First-principles data

ZrNbC2 (space group R-3m) | DFT (PBEsol) | volume of the unit cell (hexagonal axes, 24 atoms) 283.7 Å³ | volume per atom 11.82 Å³
tetragonal PbTiO3 (space group No. 99) | r2SCAN meta-GGA | unit cell volume 66.20 Å³ | number of formula units Z 1 | volume per atom 13.24 Å³
(Se8)(SCl2)2 (space group P1) | r2SCAN+rVV10 | unit cell volume (Z = 1) 395.9 Å³
Ti4IrCo (space group No. 123) | PET-OMat-S (machine-learned potential) | volume of the conventional unit cell (6 atoms) 89.53 Å³ | volume per atom 14.92 Å³
Zn4Se3Te (space group No. 8) | DFT-LDA | unit cell volume 370.3 Å³ | number of formula units Z 2 | volume per atom 23.14 Å³
Sr3Ni8Sn4 (space group P63mc) | DFT (PBE) | unit-cell volume (Z = 2) 553.8 Å³
CdTe | r2SCAN+rVV10 | cell volume V (8 atoms) 277.2 Å³
AuCu3-type GdSn3 | MACE-MPA-0 (machine-learned potential) (remark: not the ground state) | cell volume 105.4 Å³ | number of formula units Z 1
CsRbCl2 (space group No. 225) | r2SCAN+rVV10 | cell volume 510.2 Å³ | number of formula units Z 4 | volume per atom 31.89 Å³
CaZnSbH (space group No. 160) | HSE06 hybrid DFT | volume of the unit cell (hexagonal axes, Z = 3) 258.6 Å³
gamma-Nb4N3 | MACE-MPA-0 (machine-learned potential) | cell volume (14 atoms) 168.8 Å³
BaNiGa (space group No. 187) | DFT (PBEsol) | unit cell volume (Z = 1) 72.28 Å³